First-principles data

CrSnRuO6 in P42nm
functional: r2SCAN+U
energy above hull (E_hull): 39 meV per atom
D_calc: 6.22 g cm⁻³
formation enthalpy with spin-orbit coupling: -1.749 eV/atom

IrTaS4 in Pmn21
functional: r2SCAN+rVV10
energy above hull (E_hull): 0.0 meV per atom
atomisation energy per atom: 5.63 eV/atom
D_calc: 7.17 g cm⁻³
formation enthalpy with spin-orbit coupling: -0.922 eV/atom